RaB₂SnO₆ (R3̄), N on the O site (N_O), 1 in 18; HSE06 hybrid DFT; calculated largest energy gap near the Fermi level: 3.312 eV; calculated energy separation between the highest filled and lowest empty states: 3.312 eV; total magnetization of the cell: 1 Bohr magnetons; largest atomic spin magnetic moment: 0.507 Bohr magnetons